First-principles data

- Ti₃GeO [Cmcm]: r²SCAN with the coupling to phonons Sommerfeld constant from r2SCAN with any spin-orbit coupling correction included 8.12 mJ/(mol K²)
- TiO₂-PbO-Nb₂O₅ glass (41.9 mol% PbO and 4.7 mol% Nb₂O₅, balance TiO₂): r²SCAN+rVV10 (remark: a learned potential made the glass) mass density (ρ) 6.08 g/cm3